DFT results

AM05 run on cubic TiPtPb [F4̄3m, No. 216] finished: volume of the conventional unit cell = 247.4 Å³, number of formula units Z = 4, volume per atom = 20.61 Å³
r2SCAN+D3(BJ) run on trigonal Pt₂Se₃S [P3̄m1, No. 164] finished: volume of the conventional unit cell = 245.9 Å³, number of formula units Z = 2
r2SCAN run on hexagonal K₃Ba₃AsP₂ [P6̄2m, No. 189] finished: volume of the conventional unit cell (Z = 1) = 302.3 Å³
PBE run on hexagonal CsInO₂ [P6₃/mmc, No. 194] finished: volume of the conventional unit cell (8 atoms) = 141.2 Å³
HSE06 run on orthorhombic ordered Mg₀.₇Zn₀.₃O [Cmmm, No. 65] finished: volume of the conventional unit cell (40 atoms) = 377.2 Å³
r2SCAN+rVV10 run on cubic magnesium thioindate (MgIn₂S₄) [Fd3̄m, No. 227] finished: volume of the conventional unit cell (Z = 8) = 1245 Å³, volume per atom = 22.24 Å³
PBEsol run on cubic perovskite calcium zirconium trioxide finished: volume of the conventional unit cell = 68.81 Å³, number of atoms in the cell = 5
r2SCAN+rVV10 run on (H3O)UVO6 [P21/c] finished: volume of the conventional unit cell = 545.3 Å³, number of formula units Z = 4
r2SCAN+SOC run on monoclinic Ta₂Nb₂Pt [Cm, No. 8] finished: volume of the conventional unit cell (10 atoms) = 173.6 Å³
AM05 run on tetragonal YInV₂O₈ [I4̄, No. 82] finished: volume of the conventional unit cell (24 atoms) = 273.1 Å³, volume per atom = 11.38 Å³
PBE run on tetragonal Ti₃Co₅B₂ [P4/mbm, No. 127] finished: volume of the conventional unit cell (20 atoms) = 217.2 Å³
PBEsol run on rhombohedral Ti₃AlO₆ [R3, No. 146] finished: volume of the conventional unit cell (hexagonal axes) = 294.8 Å³, number of atoms in the cell = 30
r2SCAN run on tetragonal ZrCd [P4mm, No. 99] finished: volume of the conventional unit cell = 130.6 Å³, number of atoms in the cell = 6, volume per atom = 21.76 Å³
PBEsol run on tetragonal ordered GaSb₀.₅As₀.₂₅P₀.₂₅ [P4̄2m, No. 111] finished: volume of the conventional unit cell (8 atoms) = 198.4 Å³, volume per atom = 24.80 Å³
r2SCAN-L run on BaCuSeF [P4/nmm] finished: volume of the conventional unit cell = 163.5 Å³, number of formula units Z = 2, volume per atom = 20.44 Å³
r2SCAN+D3(BJ) run on monoclinic Ga₂Se₃S₂ [Cm, No. 8] finished: volume of the conventional unit cell = 328.9 Å³, number of formula units Z = 2
r2SCAN+rVV10 run on Ca3ZnO4 [P4/mmm] finished: volume of the conventional unit cell (Z = 1) = 101.6 Å³
r2SCAN run on Pt5Pd [P2/m] finished: volume of the conventional unit cell (Z = 1) = 92.35 Å³, volume per atom = 15.39 Å³
PET-OMat-S (machine-learned potential) run on tetragonal TiCrRu₆ [P4/mmm, No. 123] finished: volume of the conventional unit cell (Z = 1) = 110.8 Å³, volume per atom = 13.85 Å³
PBEsol run on TaRu2 [P63/mmc] finished: volume of the conventional unit cell = 88.68 Å³, number of formula units Z = 2, volume per atom = 14.78 Å³
PBE run on monoclinic copper divanadate (Cu₂V₂O₇) [C2/m, No. 12] finished: volume of the conventional unit cell = 343.7 Å³, number of atoms in the cell = 22
PET-OMAD-S (machine-learned potential) run on MoP2 [Cmc21] finished: volume of the conventional unit cell = 172.2 Å³, number of formula units Z = 4, volume per atom = 14.35 Å³
LDA run on hexagonal CaIn₂Bi₂ [P6₃/mmc, No. 194] finished: volume of the conventional unit cell = 325.3 Å³, number of atoms in the cell = 10
PET-MAD-S 1.6+D3(BJ) (machine-learned potential) run on monoclinic Ga₃PAsSb [Cm, No. 8] finished: volume of the conventional unit cell = 280.1 Å³, number of formula units Z = 2
PBEsol run on SrCdF4 [I41/a] finished: volume of the conventional unit cell = 349.9 Å³, number of formula units Z = 4
PBEsol run on monoclinic BaCF [C2/m, No. 12] finished: volume of the conventional unit cell = 252.4 Å³, number of atoms in the cell = 12
PBE run on orthorhombic TiNbSi₄ [Amm2, No. 38] finished: volume of the conventional unit cell (12 atoms) = 176.7 Å³, volume per atom = 14.72 Å³
PBEsol run on hexagonal ScAl₂P₆ [P6/mmm, No. 191] finished: volume of the conventional unit cell = 156.2 Å³, number of formula units Z = 1
PET-MAD-S 1.6 (machine-learned potential) run on LaIn3 [Pm-3m] finished: volume of the conventional unit cell (Z = 1) = 106.4 Å³
LDA run on cubic Sr₃MgO [Pm3̄m, No. 221] finished: volume of the conventional unit cell (Z = 1) = 137.9 Å³
PBE+U run on tetragonal LaBiV₂O₈ [I4̄m2, No. 119] finished: volume of the conventional unit cell (24 atoms) = 366.2 Å³
r2SCAN+rVV10 run on monoclinic NaAsTe₂ [Cc, No. 9] finished: volume of the conventional unit cell = 498.9 Å³, number of formula units Z = 4, volume per atom = 31.18 Å³